{"compound": "hexagonal GeMn₃Ta₂", "space_group": "P6₃/mmc", "system": "neutral Ta vacancy, relative to the pure elements, supercell of 36 atoms", "method": "r2SCAN+rVV10", "energy of formation [eV]": 4.4}